DFT (r2SCAN) predicts that tetragonal Mg3In13 in P4/mmm has an Im ε_inter at ħω = 3 eV of 4.1 and an Im ε_inter at ħω = 5 eV of 0.90. DFT (r2SCAN) gives Heusler Pd2HfIn an Im ε_inter at ħω = 3 eV of 9.7 and an Im ε_inter at ħω = 5 eV of 11. DFT (r2SCAN) predicts that Hf3ZrMn2 in P4/mmm has an Im ε_inter at ħω = 0.5 eV of 76, an Im ε_inter at ħω = 0.75 eV of 57, an Im ε_inter at ħω = 1 eV of 45, an Im ε_inter at ħω = 1.25 eV of 42, an Im ε_inter at ħω = 1.5 eV of 27 and an Im ε_inter at ħω = 2 eV of 19. DFT (r2SCAN) predicts that orthorhombic Pd2Cu3Zn3 in Pmmm has an Im ε_inter at ħω = 3 eV of 7.7 and an Im ε_inter at ħω = 5 eV of 6.5. r²SCAN+rVV10 predicts that tetragonal La5PS4 in I4/mmm has an Im ε_inter at ħω = 3 eV of 3.4 and an Im ε_inter at ħω = 5 eV of 4.9. r²SCAN+rVV10 predicts that La8SiBi3Te4 in R-3m has an Im ε_inter at ħω = 3 eV of 9.2 and an Im ε_inter at ħω = 5 eV of 9.7. DFT (r2SCAN) predicts that orthorhombic Sc2ZrSe in Cmcm has an Im ε_inter at ħω = 3 eV of 11 and an Im ε_inter at ħω = 5 eV of 6.9. DFT (r2SCAN) predicts that Mg3Cu8In in R3m has an Im ε_inter at ħω = 0.5 eV of 139, an Im ε_inter at ħω = 0.75 eV of 38, an Im ε_inter at ħω = 1 eV of 14, an Im ε_inter at ħω = 1.25 eV of 8.0, an Im ε_inter at ħω = 1.5 eV of 6.7 and an Im ε_inter at ħω = 2 eV of 14.